Simulation summary

## Pd3LaH (space group Pm-3m, No. 221)
DFT-r2SCAN results
density: 9.90 g/cm³
energy above competing phases: 109 meV/atom
cohesive energy: 4.29 eV/atom
states at Fermi level: 0.35 per eV per atom

## ScLaF6 (space group Fm-3m, No. 225)
DFT-r2SCAN results
density: 2.99 g/cm³
energy above competing phases: 98 meV/atom
cohesive energy: 5.94 eV/atom

## perovskite FeYO3
DFT-r2SCAN results
density: 5.71 g/cm³
energy above competing phases: 0 meV/atom
cohesive energy: 6.27 eV/atom
measured: density = 5.667 g/cm³ (perovskite, from unit-cell volume)

## Cu2BiAgI6 (space group C2, No. 5)
r2SCAN+rVV10 results
density: 6.00 g/cm³
energy above competing phases: 36 meV/atom
cohesive energy: 2.57 eV/atom